Formula; Space group; Theory; Result
LaGdH2I4; P-6m2; r2SCAN+rVV10; sizes of spin moments (with spin-orbit coupling, Gd) 6.89 μB
MnBiCa2O6; Cmc2_1; r2SCAN+U; "sizes of spin moments (with spin-orbit coupling, Mn) 1.57 μB; net spin moment (with spin-orbit coupling) 2.00 μB per formula unit"
UInSrBr6; P-31c; r2SCAN+U; "sizes of spin moments (with spin-orbit coupling, U) 2.68 μB; net spin moment (with spin-orbit coupling) 2.90 μB per formula unit"
SnU2S6; C2/m; r2SCAN+rVV10; sizes of spin moments (with spin-orbit coupling, U) 1.12 μB
Na2PaUS6; P21/c; r2SCAN; sizes of spin moments (with spin-orbit coupling, U) 1.08 μB
MnAu2Ge; Pmma; r2SCAN; sizes of spin moments (with spin-orbit coupling, Mn) 4.09 μB
TaFeB3; Cmcm; r2SCAN; sizes of spin moments (with spin-orbit coupling, Fe) 1.70 μB
Sc2I3Cl; C2/m; r2SCAN+rVV10; sizes of spin moments (with spin-orbit coupling, Sc) 0.56 μB